First-principles data

| Crystal | Symmetry | Case | Method | Result |
|---|---|---|---|---|
| monoclinic Hf2IrZn | No. 11 | - | DFT-r2SCAN | bandgap calculated with spin–orbit coupling (SOC) 0.00 eV |
| orthorhombic Ba2Pd2Bi | No. 71 | - | r2SCAN+rVV10 | bandgap calculated with spin–orbit coupling (SOC) 0.00 eV |
| monoclinic Nb2Te | No. 12 | - | DFT-r2SCAN | bandgap calculated with spin–orbit coupling (SOC) 0.00 eV |
| In0.246Ga0.754P | F-43m | random alloy | DFT-HSE06 | bandgap calculated with spin–orbit coupling (SOC) 2.24 eV; computed direct band gap 2.35 eV; computed band-gap bowing 0.12 eV |
| rhombohedral YHfZn17 | No. 160 | - | DFT-r2SCAN | bandgap calculated with spin–orbit coupling (SOC) 0.00 eV |
| orthorhombic La3Rh2Sn7 | No. 65 | - | DFT-r2SCAN | bandgap calculated with spin–orbit coupling (SOC) 0.00 eV |